First-principles data

Formula & Symmetry & System & Functional & Result & measured \\
\hline
V5Pb & Cmmm & - & DFT-r2SCAN & lowest Γ-point phonon frequency excluding acoustic modes (imaginary reported as negative) 115.6 cm^-1 & - \\
HBr phase III & - & - & HSE06+D3 & lowest Γ-point phonon frequency excluding acoustic modes (imaginary reported as negative) 36.78 cm^-1 & - \\
PH4Br & P4/nmm & - & rVV10 & lowest Γ-point phonon frequency excluding acoustic modes (imaginary reported as negative) 60.33 cm^-1 & - \\
wurtzite CdS & P63mc & -1% uniaxial strain along [0001] & r2SCAN+D3(BJ)-ATM & lowest Γ-point phonon frequency excluding acoustic modes (imaginary reported as negative) 40.78 cm^-1; average high-frequency dielectric constant 5.390; direction-averaged n(0) 2.322 & unstrained CdS (P63mc): electronic permittivity 5.27 (298 K), refractive index 2.44 \\
Sb4AlNAs4 & I-4 & uniaxial strain ∥ [110]: +1% & DFT-r2SCAN & lowest Γ-point phonon frequency excluding acoustic modes (imaginary reported as negative) 57.88 cm^-1 & - \\
Ga2Al4P3As3 & P3m1 & - & DFT-r2SCAN & lowest Γ-point phonon frequency excluding acoustic modes (imaginary reported as negative) 48.33 cm^-1; isotropic average of the lattice thermal conductivity tensor at 300 K 43.12 W/m·K; phonon thermal conductivity κ_ph in the plane normal to c at 300 K 50.40 W/m·K; average κ_L at 300 K (isotopically pure) 43.79 W/m·K & - \\
tetragonal YOF & P4/nmm & - & DFT-r2SCAN & lowest Γ-point phonon frequency excluding acoustic modes (imaginary reported as negative) 135.6 cm^-1; average high-frequency dielectric constant 3.207; direction-averaged n(0) 1.791; birefringence n_∥ − n_⊥ relative to the optic axis -0.122 & refractive index 1.682 (tetragonal, at 589 nm, least principal value) \\
SrMgZrPt2 & I-4m2 & - & HSE12s & lowest Γ-point phonon frequency excluding acoustic modes (imaginary reported as negative) 92.95 cm^-1 & - \\
HgBiOTe & Cmme & at 1.5 GPa & DFT-HSE06 & lowest Γ-point phonon frequency excluding acoustic modes (imaginary reported as negative) -95.93 cm^-1 & - \\
V2SiN2S2 & P-6m2 & - & PET-MAD-S 1.6 (machine-learned potential) & lowest Γ-point phonon frequency excluding acoustic modes (imaginary reported as negative) 125.5 cm^-1 & - \\
NiTi & P21/m & sheared by +3.6% between the [100] and [010] axes & DFT-HSE06 & lowest Γ-point phonon frequency excluding acoustic modes (imaginary reported as negative) 162.4 cm^-1 & - \\
Cs2Rb3H5 & C2/m & - & DFT-r2SCAN & lowest Γ-point phonon frequency excluding acoustic modes (imaginary reported as negative) 18.82 cm^-1; average high-frequency dielectric constant 2.724; direction-averaged n(0) 1.651 & - \\
MnHgS2 & P3m1 & - & SevenNet-0 (machine-learned potential) & lowest Γ-point phonon frequency excluding acoustic modes (imaginary reported as negative) 17.91 cm^-1 & - \\
MgCd5Se6 & R3 & - & DFT-PBEsol & lowest Γ-point phonon frequency excluding acoustic modes (imaginary reported as negative) 34.19 cm^-1 & - \\
K2PtP2 & Cmcm & - & optPBE-vdW & lowest Γ-point phonon frequency excluding acoustic modes (imaginary reported as negative) 19.26 cm^-1 & - \\
Hf2TiN2 & R-3m & sheared by +3.38% between the [0001] and [1-100] axes & DFT-r2SCAN & lowest Γ-point phonon frequency excluding acoustic modes (imaginary reported as negative) 74.91 cm^-1 & - \\
Mg2Hg2ZnS5 & R3m & fixed Cd2Hg2ZnS5 cell & DFT-PBEsol & lowest Γ-point phonon frequency excluding acoustic modes (imaginary reported as negative) 24.32 cm^-1 & - \\
TaTi2Ru3 & P4/mmm & - & DFT-HSE06 & lowest Γ-point phonon frequency excluding acoustic modes (imaginary reported as negative) 101.7 cm^-1 & - \\
Ti2PtPdGa2 & P-6m2 & - & DFT-PBEsol & lowest Γ-point phonon frequency excluding acoustic modes (imaginary reported as negative) 81.35 cm^-1; phonon-limited basal-plane resistivity at 300 K 46.38 μΩ-cm; phonon-limited resistivity along the c axis at 300 K 14.55 μΩ-cm; λ 0.522; electronic mean free path at T = 300 K 3.954 nm & - \\
CaPdCuGa & R3m & - & DFT-PBEsol & lowest Γ-point phonon frequency excluding acoustic modes (imaginary reported as negative) 83.02 cm^-1; phonon-limited basal-plane resistivity at 300 K 9.492 μΩ-cm; phonon-limited resistivity along the c axis at 300 K 35.28 μΩ-cm; λ 0.484; electronic mean free path at T = 300 K 8.301 nm & - \\
Ag6AsPS8 & Pm & uniaxial strain ∥ [100]: -1.6% & CHGNet 0.3.0 (machine-learned potential) & lowest Γ-point phonon frequency excluding acoustic modes (imaginary reported as negative) -56.47 cm^-1 & - \\
GaSeBr & P21/m & - & HSE06+D3 & lowest Γ-point phonon frequency excluding acoustic modes (imaginary reported as negative) 40.83 cm^-1 & - \\
Ag3Al5 & P2/m & - & PET-MAD-S 1.6 (machine-learned potential) & lowest Γ-point phonon frequency excluding acoustic modes (imaginary reported as negative) 73.69 cm^-1 & - \\
Nb3CrMo4 & P4/mmm & fixed Nb3TiMo4 cell & DFT-PBEsol & lowest Γ-point phonon frequency excluding acoustic modes (imaginary reported as negative) 58.95 cm^-1 & - \\
MoSeTe & P-3m1 & - & rVV10 & lowest Γ-point phonon frequency excluding acoustic modes (imaginary reported as negative) 20.67 cm^-1 & - \\
Ca2CdTe3 & P-3m1 & - & DFT-r2SCAN & lowest Γ-point phonon frequency excluding acoustic modes (imaginary reported as negative) 53.75 cm^-1; average high-frequency dielectric constant 7.287; direction-averaged n(0) 2.699 & - \\
YNiZn4 & R3m & - & SevenNet-l3i5 (machine-learned potential) & lowest Γ-point phonon frequency excluding acoustic modes (imaginary reported as negative) 53.61 cm^-1 & - \\
ordered Hf0.25Zr0.75O2 & Pmm2 & - & DFT-PBEsol & lowest Γ-point phonon frequency excluding acoustic modes (imaginary reported as negative) 21.12 cm^-1; average high-frequency dielectric constant 3.193; direction-averaged n(0) 1.787 & - \\
CoNi2 & I4/mmm & -1% (001) biaxial strain & SevenNet-0 (machine-learned potential) & lowest Γ-point phonon frequency excluding acoustic modes (imaginary reported as negative) 160.4 cm^-1 & - \\
CuSnBi & F-43m & under 4.5 GPa & DFT (LDA) & lowest Γ-point phonon frequency excluding acoustic modes (imaginary reported as negative) 100.5 cm^-1 & - \\
Hg4BeSeTe4 & R3m & - & DFT-r2SCAN & lowest Γ-point phonon frequency excluding acoustic modes (imaginary reported as negative) 15.06 cm^-1 & - \\
Zr2WNi & P4/mmm & - & HSEsol & lowest Γ-point phonon frequency excluding acoustic modes (imaginary reported as negative) 110.2 cm^-1 & - \\